DFT results

When CrTi2O6 [P-31m] is calculated with r2SCAN+U+rVV10, the magnetic moment is 2.00 μB per formula unit. When Zn3W3O8 [P213] is calculated with r²SCAN, the magnetic moment is 0.00 μB per formula unit.